{"formula": "CoSnSi", "sg": "F-43m", "xc": "PET-OMAD-S (machine-learned potential)", "unit cell volume (12 atoms) [Å³]": 189.5}
{"formula": "hexagonal ZnTe", "sg": "P63mc", "xc": "LDA", "unit cell volume [Å³]": 108.5, "number of formula units Z": 2}
{"formula": "SiGe", "sg": "Pmm2", "xc": "PET-OMat-S (machine-learned potential)", "unit cell volume [Å³]": 175.6, "number of atoms in the cell": 8, "volume per atom [Å³]": 21.95}
{"formula": "rhombohedral TlScTe2", "sg": "R3m", "xc": "PBEsol", "unit cell volume (hexagonal axes, Z = 3) [Å³]": 362.5}
{"formula": "RhNi", "sg": "P4/mmm", "xc": "PBEsol", "unit cell volume (2 atoms) [Å³]": 24.03}
{"formula": "orthorhombic YGaAlN3", "sg": "Imm2", "xc": "PBE", "unit cell volume (Z = 2) [Å³]": 134.3}
{"formula": "monoclinic RhPt2Cu8", "sg": "C2/m", "xc": "r²SCAN", "unit cell volume (22 atoms) [Å³]": 274.7}
{"formula": "orthorhombic GdPt", "sg": "Pnma", "xc": "revPBE+D3", "unit cell volume (8 atoms) [Å³]": 172.8}
{"formula": "Au2Se3", "sg": "Fdd2", "xc": "PBE", "unit cell volume [Å³]": 976.9, "number of formula units Z": 8, "volume per atom [Å³]": 24.42}
{"formula": "Ca2ZnN2", "sg": "I4/mmm", "xc": "PET-MAD-S 1.6 (machine-learned potential)", "unit cell volume [Å³]": 159.4, "number of formula units Z": 2}
{"formula": "tetragonal Si4C3Ge", "sg": "I-42m", "xc": "PBEsol", "unit cell volume (16 atoms) [Å³]": 199.8, "volume per atom [Å³]": 12.49}
{"formula": "rhombohedral ZnSiN2", "sg": "R3m", "xc": "PBEsol", "unit cell volume (hexagonal axes, Z = 3) [Å³]": 125.5}
{"formula": "HfYB4", "sg": "Pmmm", "xc": "PBEsol", "unit cell volume (Z = 1) [Å³]": 64.26}
{"formula": "tetragonal Ce2ZnNiN", "sg": "P4/mmm", "xc": "r²SCAN", "unit cell volume (5 atoms) [Å³]": 91.61}
{"formula": "trigonal KNaCu2Se2", "sg": "P-3m1", "xc": "r²SCAN", "unit cell volume [Å³]": 131.1, "number of formula units Z": 1}
{"formula": "monoclinic GaAlB2N4", "sg": "Pm", "xc": "PET-OMAD-S (machine-learned potential)", "unit cell volume [Å³]": 65.56, "number of atoms in the cell": 8}